* AsGa3PSb (space group P3m1), P3m1 order with 8% unlike pairs: r2SCAN meta-GGA energy relative to the P3m1 order with 33% unlike pairs -1.182 meV/atom